{"compound": "HfON glass (37 at.% Hf, 40.9 at.% O and 22 at.% N)", "method": "r2SCAN+rVV10", "remark": "a learned potential made the glass; this method failed its lab check; its conductivities tend to be low", "Allen–Feldman thermal conductivity κ_AF at T = 100 K [W/(m K)]": 0.420, "Allen–Feldman thermal conductivity κ_AF at T = 150 K [W/(m K)]": 0.568, "Allen–Feldman thermal conductivity κ_AF at T = 200 K [W/(m K)]": 0.682, "Allen–Feldman thermal conductivity κ_AF at T = 250 K [W/(m K)]": 0.766, "Allen–Feldman thermal conductivity κ_AF at T = 400 K [W/(m K)]": 0.905, "Allen–Feldman thermal conductivity κ_AF at T = 500 K [W/(m K)]": 0.948}
{"compound": "amorphous Si oxynitride with 66% N", "method": "r2SCAN+rVV10", "remark": "a learned potential made the glass; this method failed its lab check; its conductivities tend to be low", "Allen–Feldman thermal conductivity κ_AF at T = 600 K [W/(m K)]": 1.65}